delta-Al$_{3}$Pd$_{2}$ in #164, substitutional Cd on the Pd site, substituted fraction x = 1/18
functional: GGA-PBEsol
D(E) averaged from about 0.4 eV below to about 0.4 eV above E$_{F}$: 0.232 states/eV per atom

L12 Rh$_{3}$Ti, substitutional Sr on the Rh site, substituted fraction x = 1/24
functional: r²SCAN
D(E) averaged from about 0.4 eV below to about 0.4 eV above E$_{F}$: 0.790 states/eV per atom

Y8Si5C in I-4
functional: r²SCAN
D(E) averaged from about 0.4 eV below to about 0.4 eV above E$_{F}$: 0.342 states/eV per atom

Dy4Ir7Ge6 in Im-3m, neutral Ge vacancy, 34-atom cell
functional: GGA-PBEsol
D(E) averaged from about 0.4 eV below to about 0.4 eV above E$_{F}$: 1.559 states/eV per atom
spin polarization near E$_{F}$: -70.52 %
total magnetic moment per cell: 39.95 μB
max. atomic spin moment m$_{s}$: 4.789 μB

SnWSr$_{4}$O$_{8}$ in #123, +3% axial strain in the [100] direction
functional: DFT-LDA
D(E) averaged from about 0.4 eV below to about 0.4 eV above E$_{F}$: 0.228 states/eV per atom

InPd$_{2}$La$_{2}$ in #127, neutral La vacancy, cell size N$_{atoms}$ = 30
functional: MN15-L
D(E) averaged from about 0.4 eV below to about 0.4 eV above E$_{F}$: 0.665 states/eV per atom

TiAgZn6 in P4/mmm
functional: r²SCAN+SOC
D(E) averaged from about 0.4 eV below to about 0.4 eV above E$_{F}$: 0.343 states/eV per atom

Co$_{5}$Se$_{8}$ in #119, neutral Se self-interstitial, cell size N$_{atoms}$ = 26
functional: DFT-LDA
D(E) averaged from about 0.4 eV below to about 0.4 eV above E$_{F}$: 0.649 states/eV per atom